DFT results

Within r2SCAN+rVV10, CaAgTeBr [R-3m, rhombohedral] is found to have a m_e* of 0.32 mₑ.

Within HSE06 with spin–orbit coupling, BiSiTe₃ [R-3, rhombohedral] is found to have a m_e* of 0.14 mₑ.

Y₂TaNbN₄O₂ [Pm, monoclinic] was studied in HSE06 (remark: doubtful), where its m_e* equals 1.08 mₑ.

cubic K2SiF6 [Fm-3m] was studied in r2SCAN, where its m_e* equals 0.57 mₑ.